Simulation summary

| Formula | Space group | Functional | Calculated E_g [eV] |
|---|---|---|---|
| AlLa5Se4 | I4/m, #87 | HSE06 | 0.00 |
| Cu2F8TlZr | C2/m, #12 | HSE06 | 0.50 |